{"formula": "MgRuO₄", "sg": "No. 13", "xc": "DFT-r2SCAN", "E_form [eV atom⁻¹]": -1.6}
{"formula": "Cu₄TiPbS₄Se₂", "sg": "No. 8", "xc": "PET-MAD-S 1.6 (machine-learned potential)", "E_form [eV atom⁻¹]": -0.6}
{"formula": "Ga₃NPSb", "sg": "No. 44", "xc": "DFT-r2SCAN", "E_form [eV atom⁻¹]": -0.1}
{"formula": "Pt₃STeSe₄", "sg": "No. 1", "xc": "HSE06+D3(BJ)", "remark": "doubtful: it relaxed to a cell whose proportions differ from the given one's by over 8%", "E_form [eV atom⁻¹]": -0.5}
{"formula": "L12 Pt₃Pb", "sg": "No. 221", "xc": "DFT-r2SCAN", "E_form [eV atom⁻¹]": -0.1}
{"formula": "Ta₂NbW₈", "sg": "No. 12", "xc": "DFT-r2SCAN", "E_form [eV atom⁻¹]": -0.1}
{"formula": "Sc₂MnFe₃", "sg": "No. 194", "xc": "DFT-r2SCAN", "E_form [eV atom⁻¹]": -0.1}
{"formula": "Tl₂CaCeSe₄", "sg": "No. 10", "xc": "r2SCAN+rVV10", "E_form [eV atom⁻¹]": -1.5}